First-principles data

When Mo2GaB [P6_3/mmc] (spin-orbit: if heavy) is calculated with isotropic Eliashberg theory in r2SCAN, the isotropic Eliashberg Tc (r2SCAN, SOC-corrected where applicable) is 0.0 K.